Simulation summary

AgIrS₂ (P3̄m1, No. 164) by r2SCAN+D3(BJ) => cell volume (Z = 1) 68.80 Å³, volume per atom 17.20 Å³
Zr₂FeGe (P2₁/m, No. 11) by r2SCAN => cell volume 145.9 Å³, number of atoms in the cell 8, volume per atom 18.24 Å³
TaSi₂ (I4/mmm, No. 139) by PBE => cell volume 88.18 Å³, number of atoms in the cell 6
Sr₂Ca₂SbBiSe (I4mm, No. 107) by HSE06 => cell volume 495.3 Å³, number of atoms in the cell 14